First-principles data

compound; method; remark; result
Pt₃Hf on top of a-HfO₂; r²SCAN; a learned potential made the glass; "electrode work function (WF) after interface cleavage 4.395 eV; work of adhesion Wad for rigid separation 2.334 J/m^2"
crystalline Ta3Lu on amorphous ZrO2; r²SCAN; a learned potential made the glass; "electrode work function (WF) after interface cleavage 4.000 eV; work of adhesion Wad for rigid separation 4.277 J/m^2"
crystalline HfTaC₂ on top of a-HfO₂, with 7 interfacial O atoms per nm²; r²SCAN; a learned potential made the glass; electrode work function (WF) after interface cleavage 5.075 eV
crystalline W₃TaC₄ on top of a-ZrO₂; r²SCAN; a learned potential made the glass; "electrode work function (WF) after interface cleavage 3.934 eV; work of adhesion Wad for rigid separation 2.022 J/m^2"
crystalline Ta on amorphous ZrO2 with 2 O/nm² between them; r²SCAN; a learned potential made the glass; "electrode work function (WF) after interface cleavage 4.771 eV; work of adhesion Wad for rigid separation 3.715 J/m^2"
largely disordered IrPb on top of a-Al₂O₃, with 7 interfacial O atoms per nm²; r²SCAN; a learned potential made the glass; electrode work function (WF) after interface cleavage 4.384 eV